First-principles data

| formula | symmetry | system | experiment | theory | remark | result |
|---|---|---|---|---|---|---|
| L12 Mn₃Sb | Pm3̄m | - | - | r2SCAN meta-GGA | - | reflectance (450 nm) 47 %; reflectance (550 nm) 45 %; reflectance (633 nm) 47 %; reflectance (650 nm) 47 % |
| Fd-3m MgIn2S4(100) on P63mc GaN(11-20) | - | - | - | r2SCAN+rVV10 | - | work of separation 0.90 J/m²; shortest distance across 2.15 Å; interface dipole -0.18 eV |
| TbCuGe | P6₃mc | - | - | DFT (PBEsol) | - | energy of formation -0.73 eV/atom |
| TiNb₂Rh₃ | Cmmm | - | - | r2SCAN meta-GGA | - | states at the Fermi level 0.73 per eV per atom |
| calcite (calcium carbonate) | - | electrons as charge carriers | - | r2SCAN + SOC | - | Seebeck coefficient at 300 K (doping 1e+18 per cm³) -675 μV/K; Seebeck coefficient at 300 K (doping 1e+19 per cm³) -477 μV/K; Seebeck coefficient at 300 K (doping 1e+20 per cm³) -288 μV/K; Seebeck coefficient at 300 K (doping 1e+21 per cm³) -145 μV/K |
| chalcopyrite ZnSiP2 | I-42d | Pb substituting for Si, 1 in 8 | - | PBEsol+D3 | doubtful: it includes the strain energy of another functional's geometry | substitution energy 1.77 eV |
| MgAg₂Zn | Fm3̄m | - | - | r2SCAN meta-GGA | - | vibrational free energy (50 K) 23 meV/atom; vibrational free energy (100 K) 17 meV/atom; vibrational free energy (200 K) -8 meV/atom; vibrational free energy (298 K) -45 meV/atom; vibrational free energy (600 K) -202 meV/atom; vibrational free energy (1000 K) -470 meV/atom |
| PtGeSe | Pca2₁ | - | density 10.57 g/cm³ (X-ray density) | r2SCAN meta-GGA | - | energy above hull 0.0 meV/atom; cohesive energy 4.65 eV/atom; density 10.33 g/cm³; formation energy with spin-orbit coupling -0.602 eV/atom |
| GaAl4As4Sb | Imm2 | +1.5% biaxial strain in the (001) plane | - | r2SCAN meta-GGA | - | mean electron mass 0.17 m_e |
| La₃Hf₂O₄N₃ | Imm2 | - | - | r2SCAN meta-GGA | - | r2SCAN gap without the coupling 2.15 eV |
| Y₃Au₄Al₄ | Immm | - | - | r2SCAN meta-GGA | - | shear modulus 49.2 GPa; Young's modulus 128 GPa; Poisson ratio 0.30; density 8.77 g/cm³; hydrostatic bulk modulus 106 GPa; universal anisotropy index 0.47 |
| Tl2NpI2Cl4 | I4/mmm | - | - | r2SCAN+U | - | nearest neighbours (Np–Cl) 2.57 Å; nearest neighbours (Np–I) 3.05 Å; nearest neighbours (Tl–I) 3.68 Å |
| Dy₂(SO₃)₂(SO₄)·2H₂O | C2/c | - | - | r2SCAN meta-GGA | - | hole Frohlich coupling 7.89; mean longitudinal polar phonon 57 meV |
| Ni₃Sb(PO₄)₄ | Pm | - | - | r2SCAN+U | - | computed band gap 0.00 eV |
| BaAsTeO₆ | P312 | - | - | r2SCAN meta-GGA | - | mean Bader charge (Ba) 1.71 e; mean Bader charge (As) 2.82 e; mean Bader charge (Te) 2.77 e; mean Bader charge (O) -1.22 e |
| Ni₅Al₃ | Cmmm | at 300 K | - | r2SCAN meta-GGA | - | median free path (heat carriers) 29 nm; median speed (heat carriers) 3.6 km/s; median lifetime (heat carriers) 7.4 ps |